{"formula": "C16H24CoN2O14S2", "sg": "P-1, No. 2", "xc": "HSE06", "calculated E_g (direct) [eV]": 2.34}
{"formula": "ZrLi2Cl6", "sg": "P-31c, No. 163", "xc": "HSE06", "calculated E_g (direct) [eV]": 4.93, "calculated E_g (with SOC) [eV]": 4.81}
{"formula": "VPbCa2Cl8", "sg": "P2/m, No. 10", "xc": "HSE06", "calculated E_g (direct) [eV]": 3.70, "calculated E_g (with SOC) [eV]": 3.13}
{"formula": "YAgCs2I6", "sg": "Fm-3m, No. 225", "xc": "r2SCAN+rVV10", "calculated E_g (direct) [eV]": 3.31, "calculated E_g (with SOC) [eV]": 2.90}
{"formula": "C4H6Ag2Mo4N6O13", "sg": "P-1", "xc": "r2SCAN+rVV10", "calculated E_g (direct) [eV]": 1.72}
{"formula": "Cu2ZnTiS4", "sg": "I-42m", "xc": "HSEsol", "calculated E_g (direct) [eV]": 1.89, "mass density [g/cm3]": 4.13}
{"formula": "IrGa2O6", "sg": "Pnnm, No. 58", "xc": "HSE06", "calculated E_g (direct) [eV]": 0.65}
{"formula": "Bi2PdRuHf2", "sg": "I-42d, No. 122", "xc": "HSE06", "calculated E_g (direct) [eV]": 0.55, "calculated E_g (with SOC) [eV]": 0.57, "calculated minimum vertical band gap in the presence of SOC [eV]": 0.57}
{"formula": "PtNiSr2O6", "sg": "Cm, No. 8", "xc": "HSE06", "calculated E_g (direct) [eV]": 0.85}
{"formula": "LiTlSnTe2", "sg": "C2/m", "xc": "HSE06", "calculated E_g (direct) [eV]": 1.29, "calculated E_g (with SOC) [eV]": 0.70, "calculated minimum vertical band gap in the presence of SOC [eV]": 1.10}
{"formula": "cerussite (PbCO3)", "xc": "r2SCAN", "calculated E_g (direct) [eV]": 3.91, "lab value": "band gap 4.4 eV"}
{"formula": "Rb5O2F", "sg": "Cmcm, No. 63", "xc": "HSE06", "calculated E_g (direct) [eV]": 1.42, "calculated E_g (with SOC) [eV]": 1.40}